{"formula": "B2 TlBr", "xc": "revTPSS", "volume of the unit cell [Å³]": 62.10, "number of formula units Z": 1}
{"formula": "CdSiN2", "sg": "I-42d", "xc": "DFT-HSE06", "conventional cell volume (Z = 4) [Å³]": 187.4}
{"formula": "B2 Ru3", "sg": "P-62m, #189", "xc": "DFT-r2SCAN", "volume of the unit cell [Å³]": 379.8, "number of formula units Z": 7}
{"formula": "Ca3 O7 Ti2", "sg": "Cmc2_1, #36", "xc": "r2SCAN+rVV10", "unit cell volume (48 atoms) [Å³]": 566.4}